Calculated properties

* Ac4Rh3 (space group C2/m, No. 12): DFT-r2SCAN ρλ along the worst axis 27.8 ×10⁻¹⁶ Ω m²
* Y3Ag2Ga (space group P4/mmm): DFT-r2SCAN ρλ along the worst axis 23.5 ×10⁻¹⁶ Ω m²
* La4AsP2O (space group Cmcm, No. 63): r²SCAN+rVV10 ρλ along the worst axis 174 ×10⁻¹⁶ Ω m²
* LaScIn2 (space group P4/mmm, No. 123): DFT-r2SCAN ρλ along the worst axis 30.1 ×10⁻¹⁶ Ω m², spin polarisation of the current -11 %
* Mg2TiRh4Ge (space group P4/mmm): DFT-r2SCAN ρλ along the worst axis 26.3 ×10⁻¹⁶ Ω m²
* Ba3SrZn8 (space group P3m1, No. 156): DFT-r2SCAN ρλ along the worst axis 24.8 ×10⁻¹⁶ Ω m²
* Y2Au2GeSi (space group P-6m2, No. 187): DFT-r2SCAN ρλ along the worst axis 30.4 ×10⁻¹⁶ Ω m²
* Zr4AgZn (space group P4/mmm, No. 123): DFT-r2SCAN ρλ along the worst axis 21.7 ×10⁻¹⁶ Ω m²
* La3Au3Zn (space group C2/m, No. 12): DFT-r2SCAN ρλ along the worst axis 25.7 ×10⁻¹⁶ Ω m²
* Ta3CAs (space group Cmcm): DFT-r2SCAN ρλ along the worst axis 21.1 ×10⁻¹⁶ Ω m²
* Sc2PtCuAl4 (space group Amm2, No. 38): DFT-r2SCAN ρλ along the worst axis 54.3 ×10⁻¹⁶ Ω m²
* Nb6O (space group C2/m, No. 12): DFT-r2SCAN ρλ along the worst axis 18.6 ×10⁻¹⁶ Ω m²
* LaSc2Co (space group P4/mmm, No. 123): DFT-r2SCAN ρλ along the worst axis 32.9 ×10⁻¹⁶ Ω m², spin polarisation of the current 21 %
* YScMn2Si2C (space group Cm, No. 8): DFT-r2SCAN ρλ along the worst axis 60.3 ×10⁻¹⁶ Ω m², spin polarisation of the current -2 %
* AuTa2S4 (space group Imm2, No. 44): DFT-r2SCAN ρλ along the worst axis 39.3 ×10⁻¹⁶ Ω m²
* Co7Ir3 (space group Amm2, No. 38): DFT-r2SCAN ρλ along the worst axis 10.5 ×10⁻¹⁶ Ω m², spin polarisation of the current -24 %